Calculated properties

Ca2GaAlSi2 (P-6m2)
functional: r2SCAN+rVV10
cell volume V: 130.0 Å³
number of formula units Z: 1

Ag-Cu compound AgCu5 (Amm2)
functional: PET-OMAD-S (machine-learned potential)
cell volume: 147.8 Å³
number of atoms in the cell: 12

BiSbSe4 (P-6m2)
functional: DFT (PBEsol)
unit-cell volume (Z = 1): 153.7 Å³

barium zinc arsenide Ba3Zn2As4 (C2/m)
functional: DFT (r2SCAN)
volume of the conventional unit cell (18 atoms): 506.7 Å³